Calculated properties

Compound & Symmetry & Case & Functional & Remark & Result \\
\hline
Ba$_2$Nb$_5$O$_9$ & P4/mmm & dilute solid solution of aluminum & r2SCAN & it replaces Nb & enthalpy of solution at saturation 1.15 eV; solute relaxation volume -6.4 Å³ per solute atom \\
FeIr$_3$ & Pm$\bar{3}$m & dilute solid solution of manganese & r2SCAN & it replaces Fe & enthalpy of solution at saturation -0.04 eV; solute relaxation volume 0.6 Å³ per solute atom; impurity magnetic moment 3.4 μ_B \\
CuAu-I-type MnIr & - & dilute solid solution of ruthenium & r2SCAN & it replaces Ir & enthalpy of solution at saturation -0.06 eV; solute relaxation volume -0.6 Å³ per solute atom \\